## DyPdGa (Pnma)
DFT-r2SCAN results
remark: 4f levels left out
calculated energy band gap: 0.0 eV